Computed values

When apatite-type calcium arsenate fluoride is calculated with r²SCAN, the magnetic moment is 0.0 μB/atom.
We ran r2SCAN+U on CoP₂O₆ (cobalt(II) metaphosphate) in C2/c, #15 and found that its magnetic moment is 0.2 μB/atom.